First-principles data

Q: What does rev-vdW-DF2 give for WNCl3 (tungsten(VI) nitride chloride) (P42nm)?
A: The unit cell volume (20 atoms) is 451.6 Å³.

Task: estimate the HSE06 result for Lu4Na4SeS7 (R3m).
Answer: unit cell volume (hexagonal axes) 1069 Å³, number of formula units Z 3 and volume per atom 22.26 Å³

Q: What does GFN1-xTB (tight binding) give for WMo3S8 (Imm2) (remark: doubtful: it relaxed to a cell whose proportions differ from the given one's by over 8%)?
A: The unit-cell volume is 421.7 Å³, the number of formula units Z is 2 and the volume per atom is 17.57 Å³.

Task: estimate the HSE03 result for AuAg4Sb (P2/m).
Answer: unit cell volume (Z = 1) 113.2 Å³ and volume per atom 18.87 Å³

Q: What does GGA-PBEsol give for full-Heusler AlNi2Mn?
A: The volume of the conventional unit cell is 186.4 Å³ and the number of atoms in the cell is 16.

Q: What does r2SCAN+D3(BJ)-ATM give for cubic spinel zinc orthogermanate?
A: The unit cell volume is 574.3 Å³, the number of atoms in the cell is 56 and the volume per atom is 10.26 Å³.

Task: estimate the r²SCAN result for Pd3Ta (P63/mmc).
Answer: conventional cell volume (Z = 2) 121.7 Å³

Task: estimate the HSE06 result for alpha-strontium monohydrogen phosphate.
Answer: cell volume V 349.4 Å³ and number of atoms in the cell 28

Task: estimate the HSEsol result for Ag3K3P2 (R-3m).
Answer: volume of the conventional unit cell (hexagonal axes) 622.6 Å³, number of formula units Z 3 and volume per atom 25.94 Å³

Task: estimate the r²SCAN result for ZnPH (Pmn21).
Answer: unit cell volume (6 atoms) 107.1 Å³ and volume per atom 17.85 Å³

Q: What does HSE06 give for CdTe (cadmium(II) telluride) (P42/mnm)?
A: The unit cell volume is 297.9 Å³, the number of formula units Z is 4 and the volume per atom is 37.23 Å³.

Task: estimate the r2SCAN+D3(BJ)-ATM result for CdSbSe2Cl (C2/m).
Answer: unit cell volume (20 atoms) 527.5 Å³

Task: estimate the r²SCAN result for AlGaIn2S5O (Cm).
Answer: unit cell volume (20 atoms) 385.7 Å³

Task: estimate the PET-MAD-S 1.6 (machine-learned potential) result for Ge3Si3C2 (Pm).
Answer: unit cell volume 129.8 Å³ and number of formula units Z 1

Q: What does EAM (force field) give for AuNi2Pt3 (P4/mmm)?
A: The cell volume V is 82.60 Å³, the number of formula units Z is 1 and the volume per atom is 13.77 Å³.

Q: What does vdW-DF-cx give for HfOs (Pm-3m)?
A: The unit cell volume (Z = 1) is 33.76 Å³.

Q: What does SevenNet-l3i5 (machine-learned potential) give for LaFe4Al8 (I4/mmm)?
A: The conventional cell volume (Z = 2) is 393.5 Å³ and the volume per atom is 15.13 Å³.

Task: estimate the r2SCAN+rVV10 result for CuReZr2 (Fm-3m).
Answer: unit-cell volume 280.0 Å³, number of formula units Z 4 and volume per atom 17.50 Å³

Q: What does GGA-PBEsol give for OsAsSb (Pmn21)?
A: The unit-cell volume is 114.1 Å³ and the number of formula units Z is 2.

Q: What does r²SCAN give for Al2CaF8 (C2/m)?
A: The volume of the unit cell (Z = 4) is 540.3 Å³ and the volume per atom is 12.28 Å³.

Q: What does GGA-PBEsol give for bunsenite (nickel monoxide)?
A: The cell volume V (8 atoms) is 69.92 Å³ and the volume per atom is 8.740 Å³.

Task: estimate the GGA-PBEsol result for TiAgScS4 (Imma).
Answer: unit cell volume 556.8 Å³ and number of atoms in the cell 28

Task: estimate the r2SCAN+rVV10 result for Li2SiTeO6 (R3).
Answer: unit-cell volume (hexagonal axes) 290.7 Å³ and number of formula units Z 3

Q: What does r²SCAN give for Al3B2As4Sb (R3m)?
A: The unit cell volume (hexagonal axes, 30 atoms) is 611.1 Å³ and the volume per atom is 20.37 Å³.

Q: What does r²SCAN give for AuRb2Cl (R3m)?
A: The unit cell volume (hexagonal axes) is 465.6 Å³ and the number of atoms in the cell is 12.

Q: What does BEEF-vdW give for GaSc (P4/mmm)?
A: The unit cell volume (Z = 1) is 38.04 Å³.

Q: What does r²SCAN give for ThSi2-type yttrium disilicide?
A: The unit cell volume is 230.2 Å³ and the number of formula units Z is 4.

Q: What does r2SCAN+D4 give for Te3S2O15 (P21/m)?
A: The cell volume V is 512.4 Å³, the number of formula units Z is 2 and the volume per atom is 12.81 Å³.

Q: What does r²SCAN give for InNiCoHf (F-43m)?
A: The unit cell volume is 245.2 Å³ and the number of atoms in the cell is 16.

Q: What does r2SCAN+rVV10 give for Tl3AsS4 (I-43m)?
A: The volume of the conventional unit cell (Z = 2) is 437.1 Å³.

Q: What does r2SCAN+U give for Ga4FeCuO8 (P-1)?
A: The unit cell volume (Z = 4) is 587.4 Å³ and the volume per atom is 10.49 Å³.

Task: estimate the r2SCAN+rVV10 result for Sn3LaS6 (P21/m).
Answer: conventional cell volume 477.8 Å³ and number of formula units Z 2